CaPu2F11 (Ibam) / r2SCAN+U / magnetic moment 0.50 μB per atom
K4Pu3HfS8 (No. 166) / r2SCAN+rVV10 / magnetic moment 1.00 μB per atom
TiTa3 (Amm2) / r2SCAN / magnetic moment 0.00 μB per atom
Sc2Ni21B6 (No. 225) / r2SCAN / magnetic moment 0.04 μB per atom